When rocksalt barium selenide [Fm-3m, no. 225] (-1.5% strain along the [110] axis, no transverse cell relaxation) is calculated with PET-MAD-S 1.6 (machine-learned potential), the E(ε) − E(0) is 1.822 meV/atom and the stress along the uniaxial loading direction (positive for tension) is -1.088 GPa.

When rutile SnO2 [P42/mnm] (-1% uniaxial strain along [001]) is calculated with PBEsol, the E(ε) − E(0) is 1.204 meV/atom and the stress along the uniaxial loading direction (positive for tension) is -3.068 GPa.

When ZnO [F-43m] (-4.5% uniaxial strain along [111], other dimensions held) is calculated with MACE-MPA-0+D3(BJ) (machine-learned potential), the E(ε) − E(0) is 17.47 meV/atom and the stress along the uniaxial loading direction (positive for tension) is -9.972 GPa.

When ZnKSb [P-6m2, no. 187] ((0001)-plane biaxial strain: +3%) is calculated with PET-MAD-S 1.6 (machine-learned potential), the E(ε) − E(0) is 17.32 meV/atom and the average in-plane normal stress (+ tensile, − compressive) is 2.765 GPa.

We ran PBEsol on fluorite cadmium fluoride [Fm-3m, no. 225] (+1.6% equibiaxial strain in (001), other strain components zero) and found that its E(ε) − E(0) is 4.969 meV/atom and its average in-plane normal stress (+ tensile, − compressive) is 3.759 GPa.

We ran PBE+D4 on beta-lithium nitride [P6_3/mmc, no. 194] (under uniaxial strain of +3% in the [1-100] direction) and found that its E(ε) − E(0) is 2.012 meV/atom and its stress along the uniaxial loading direction (positive for tension) is 2.348 GPa.

When NaAlSi [P4/nmm] (-2% biaxial strain in the (001) plane) is calculated with PBEsol, the E(ε) − E(0) is 6.122 meV/atom and the average in-plane normal stress (+ tensile, − compressive) is -2.412 GPa.

We ran LDA on rhombohedral Al4C3 [R-3m] (+2.25% uniaxial strain along [0001], other dimensions held) and found that its E(ε) − E(0) is 6.433 meV/atom and its stress along the uniaxial loading direction (positive for tension) is 8.072 GPa.

We ran r2SCAN on gold [Fm-3m, no. 225] ((001)-plane biaxial strain: -2%) (remark: doubtful) and found that its E(ε) − E(0) is 2.521 meV/atom.

When rock-salt ScAs [Fm-3m] (+2% biaxial strain in the (001) plane, other dimensions held) is calculated with PET-OMAD-S (machine-learned potential), the E(ε) − E(0) is 10.60 meV/atom and the average in-plane normal stress (+ tensile, − compressive) is 3.974 GPa.

We ran PET-OMat-S+D3(BJ) (machine-learned potential) on half-Heusler ScNiSb [F-43m] (-1.2% uniaxial strain along [001]) and found that its E(ε) − E(0) is 1.596 meV/atom and its stress along the uniaxial loading direction (positive for tension) is -2.365 GPa.

When zincblende zinc sulfide [F-43m, no. 216] (under uniaxial strain of -1.5% in the [001] direction) is calculated with PET-OMat-S (machine-learned potential), the E(ε) − E(0) is 0.714 meV/atom and the stress along the uniaxial loading direction (positive for tension) is -0.795 GPa.